r²SCAN predicts that CoNbB₄ (#191) has a (ρλ)_max (worst transport axis) of 24.8 ×10⁻¹⁶ Ω m². r²SCAN gives Lu3NiGa5 (P-62m) a (ρλ)_max (worst transport axis) of 30.0 ×10⁻¹⁶ Ω m². r²SCAN predicts that SnGaPd₃ (#11) has a (ρλ)_max (worst transport axis) of 20.2 ×10⁻¹⁶ Ω m². r²SCAN gives GaZn₃Ti₁₂ (#123) a (ρλ)_max (worst transport axis) of 19.9 ×10⁻¹⁶ Ω m². r²SCAN predicts that Ni₄TiHf₂Si₄ (#71) has a (ρλ)_max (worst transport axis) of 80.9 ×10⁻¹⁶ Ω m². r²SCAN predicts that Pd₅HfAs (#123) has a (ρλ)_max (worst transport axis) of 28.0 ×10⁻¹⁶ Ω m². r²SCAN gives PtIr₂Mn (#123) a (ρλ)_max (worst transport axis) of 10.5 ×10⁻¹⁶ Ω m². r²SCAN gives AlZnAg₂S₄ (#82) a (ρλ)_max (worst transport axis) of 40.9 ×10⁻¹⁶ Ω m². r²SCAN predicts that YMg2Ir (Cmcm) has a (ρλ)_max (worst transport axis) of 23.0 ×10⁻¹⁶ Ω m². r²SCAN predicts that ZnPd₄Sr₂Ge₃ (#115) has a (ρλ)_max (worst transport axis) of 24.0 ×10⁻¹⁶ Ω m².